| Crystal | Space group | Functional | Result |
|---|---|---|---|
| Ag1 Al2 Au1 Ca1 | Imm2 | r2SCAN | total DOS at the Fermi energy calculated with SOC 0.45 per eV per atom |
| La5Au | P4/mmm | r2SCAN | total DOS at the Fermi energy calculated with SOC 1.11 per eV per atom |
| Ge1 La6 Sb2 | Amm2 | r²SCAN+rVV10 | total DOS at the Fermi energy calculated with SOC 0.49 per eV per atom |
| Hf1 In1 | C2/m | r2SCAN | total DOS at the Fermi energy calculated with SOC 0.51 per eV per atom |
| Al1 Cu5 Pt6 | Cmmm | r2SCAN | total DOS at the Fermi energy calculated with SOC 0.44 per eV per atom; cohesive energy with SOC 4.85 eV per atom |
| O1 Ta6 | C2/m | r2SCAN | total DOS at the Fermi energy calculated with SOC 0.52 per eV per atom; cohesive energy with SOC 7.47 eV per atom |
| Cu9 Sn2 Y1 | P4/mbm | r2SCAN | total DOS at the Fermi energy calculated with SOC 0.21 per eV per atom |
| Sc3RhIn3Sn2 | P-62m | r2SCAN | total DOS at the Fermi energy calculated with SOC 0.33 per eV per atom |
| In1 Ir2 La6 | C2/m | r2SCAN | total DOS at the Fermi energy calculated with SOC 0.72 per eV per atom |
| Au5 Mg4 Sb1 | P4/mmm | r2SCAN | total DOS at the Fermi energy calculated with SOC 0.27 per eV per atom |
| SrPt2InGe | P4/nmm | r2SCAN | total DOS at the Fermi energy calculated with SOC 0.51 per eV per atom |
| Hf1 Pd15 Y4 | P4/mmm | r2SCAN | total DOS at the Fermi energy calculated with SOC 0.28 per eV per atom |